* DyAlCO (space group No. 166): r2SCAN+rVV10 pressure coefficient of the mean refractive index 1.85 10⁻³ per GPa, maximum stress-optic constant C 7.50 per TPa, highest AO figure of merit for longitudinal acoustic waves 2.34 10⁻¹⁵ s³/kg, highest value of the Brillouin figure n⁷p²/(ρv) 455 10⁻⁹ m² s/kg